DFT results

r2SCAN+rVV10 predicts that ordered CuTe0.2S0.8 (I-4) has a cell volume of 366.2 Å³ and a number of atoms in the cell of 20.

PBEsol gives Ga2B2AsPSb2 (C2) a unit-cell volume (16 atoms) of 308.8 Å³.

r2SCAN gives TlAgZn2As2Se6 (I222) a unit-cell volume (48 atoms) of 1251 Å³.

HSE06 gives Sr3As2P (P-62m) a conventional cell volume of 359.5 Å³ and a number of formula units Z of 2.

r2SCAN+rVV10 predicts that Ge3O4F4 (P21/c) has a cell volume of 447.9 Å³ and a number of atoms in the cell of 44.

SG4 gives ordered Ga0.5In0.5SbTe3 (Imm2) a cell volume V (20 atoms) of 576.9 Å³.

r2SCAN gives Li3PS4 (Pmn21) a volume of the unit cell of 314.7 Å³ and a number of formula units Z of 2.

LDA gives UAuP2 (I4/mmm) a unit cell volume of 267.4 Å³ and a number of formula units Z of 4.

PET-OMat-S+D3(BJ) (machine-learned potential) gives SbS2 (C2/c) a volume of the conventional unit cell (24 atoms) of 545.2 Å³.

PBEsol predicts that SrNiS3 (P63/mmc) has a volume of the conventional unit cell of 192.2 Å³ and a number of formula units Z of 2.

r2SCAN+rVV10 gives Ca2Cu3O5 (Cmmm) a unit-cell volume of 231.8 Å³ and a number of formula units Z of 2.

PET-OMat-S (machine-learned potential) gives NiPd3GeSi3 (Pm) a conventional cell volume of 117.9 Å³ and a number of atoms in the cell of 8.

r2SCAN+rVV10 gives NaAgPb2Cl6 (R3) a volume of the unit cell (hexagonal axes, 30 atoms) of 822.3 Å³ and a volume per atom of 27.41 Å³.

r2SCAN+rVV10 predicts that AlBNP (P-6m2) has a cell volume V of 62.52 Å³ and a number of formula units Z of 1.

r2SCAN predicts that Cu2CdSiTe2Se2 (C2) has a unit cell volume of 401.6 Å³ and a number of atoms in the cell of 16.

PBEsol predicts that Ag2PbSiTe4 (I-42m) has a volume of the unit cell of 519.5 Å³ and a number of atoms in the cell of 16.

MACE-MPA-0 (machine-learned potential) gives CoIrNi2Ge4 (Pm) a unit cell volume (Z = 1) of 113.7 Å³.

PBEsol gives MoCu3S4 (P-42m) a cell volume of 145.6 Å³ and a number of formula units Z of 1.

PET-OMat-S (machine-learned potential) gives Ruddlesden-Popper strontium orthotitanate (I4/mmm) a unit cell volume of 195.3 Å³, a number of formula units Z of 2 and a volume per atom of 13.95 Å³.

PET-OMAD-S (machine-learned potential) predicts that BaSrYVO6 (I-4) has a cell volume of 268.2 Å³, a number of formula units Z of 2 and a volume per atom of 13.41 Å³.

r2SCAN predicts that NaFeS2 (Pna21) has a unit cell volume (16 atoms) of 368.2 Å³.

PBE predicts that ordered In0.5Al0.5P0.5As0.5 (P3m1) has a volume of the conventional unit cell of 99.50 Å³ and a number of atoms in the cell of 4.

PET-OMAD-S (machine-learned potential) gives TaVS5 (P-1) a volume of the unit cell (14 atoms) of 257.5 Å³.

LDA gives TlSb2 (P6/mmm) a cell volume (3 atoms) of 82.40 Å³.